We ran CAM-B3LYP on substitutional nitrogen on the sulfur site (NS) in CaPd$_{3}$S$_{4}$ in Pm$\bar{3}$n, cubic (sublattice concentration 1/16) and found that its total magnetization of the cell is 1 μ_B and its highest spin magnetic moment among all atomic sites is 0.777 μ_B.

When substitutional tellurium on the calcium site (TeCa) in cubic pyrochlore Ca$_{2}$Nb$_{2}$O$_{7}$ (sublattice concentration 1/8) is calculated with r2SCAN, the total magnetization of the cell is 2 μ_B.

We ran r2SCAN on substitutional silicon on the phosphorus site (SiP) in a sheet of MgPSe$_{3}$ (7.14% Si substitution) (remark: doubtful: the moment doesn't fit the electron count, so bands are partly filled on this k-mesh) and found that its total magnetization of the cell is 0.504 μ_B and its highest spin magnetic moment among all atomic sites is 0.033 μ_B.

We ran r2SCAN on Co substituting for Fe in K2FeC4O4 in Fddd (1 in 4) and found that its total magnetization of the cell is 1 μ_B and its highest spin magnetic moment among all atomic sites is 0.309 μ_B.

When substitutional hafnium on the indium site (HfIn) (site 1 of 2) in In$_{2}$GaAl$_{3}$P$_{6}$ in P3m1, trigonal (sublattice concentration 1/6) is calculated with LAK (remark: doubtful: the moment doesn't fit the electron count, so bands are partly filled on this k-mesh), the total magnetization of the cell is 0.518 μ_B and the highest spin magnetic moment among all atomic sites is 0.228 μ_B.

When a neutral sulfur monovacancy (VS) (site 2 of 3) in Mo$_{3}$S$_{3}$Se$_{2}$Te in P3m1, trigonal (36-atom simulation cell) is calculated with r2SCAN (remark: doubtful), the total magnetization of the cell is 0.262 μ_B and the highest spin magnetic moment among all atomic sites is 0.086 μ_B.

When substitutional tin on the bismuth site (SnBi) (site 2 of 2) in CsBi$_{2}$Br$_{7}$ in P$\bar{1}$, triclinic (sublattice concentration 1/8) is calculated with PBEsol, the total magnetization of the cell is 1 μ_B and the highest spin magnetic moment among all atomic sites is 0.228 μ_B.

When substitutional magnesium on the titanium site (MgTi) in anatase TiO$_{2}$ (sublattice concentration 1/10) is calculated with r2SCAN, the total magnetization of the cell is 2 μ_B and the highest spin magnetic moment among all atomic sites is 0.193 μ_B.